Formula	Symmetry	Case	Method	Remark	Result
cubic Ni2AuSn	Fm-3m, cubic	-	r²SCAN	-	DOS at the Fermi level (SOC included) 0.50 per eV per atom
monoclinic Ag2PbGaF8	P2/m, monoclinic	-	r²SCAN	-	total magnetic moment per atom 0.00 Bohr magnetons per atom
tetragonal CuF	I4/mmm, tetragonal	-	v2-sregTM	-	total magnetic moment per atom 0.05 Bohr magnetons per atom
CoSi–amorphous ZrO2 interface	-	-	r²SCAN with HSE06 band edges	a learned potential made the glass; doubtful	hole injection barrier 3.798 eV
CaB2O4	Pbcn	holes	r²SCAN with spin–orbit coupling	-	peak relaxation-time-normalized power factor at 300 K 11 ×10¹⁰ W/(m K² s); peak relaxation-time-normalized power factor at 600 K 20 ×10¹⁰ W/(m K² s); peak relaxation-time-normalized power factor at 900 K 23 ×10¹⁰ W/(m K² s)
orthorhombic Ba2IrPdIn4	Amm2, orthorhombic	-	r²SCAN	-	imaginary part of the interband dielectric function at 3 eV 10; imaginary part of the interband dielectric function at 5 eV 4.6
monoclinic Ba2ZrTaS6	P2_1/c, monoclinic	-	r²SCAN with spin–orbit coupling	The undoped crystal's own electrons and holes change the coefficient by 10 μV/K or more up to 10²¹ per cm³ at 300 K, up to 10²¹ at 600 K and up to 10²¹ at 900 K, and the second set's often at heavier doping and lower temperature too. Those values, of which some even have their sign reversed, hang on the overlap, and on giving electrons and holes the same relaxation time. r2SCAN can close a real gap. HSE06 gives these bands no gap	undoped thermopower S at 300 K with relaxation time inversely proportional to the DOS -4 μV K⁻¹; undoped thermopower S at 600 K with relaxation time inversely proportional to the DOS -8 μV K⁻¹; undoped thermopower S at 900 K with relaxation time inversely proportional to the DOS -11 μV K⁻¹
orthorhombic Ag2CdGeS2Se2	Fmm2, orthorhombic	using the Ag2CdSnS2Se2 cell parameters	revTPSS	-	calculated smallest valence-to-conduction band gap at the same k-point 0.209 eV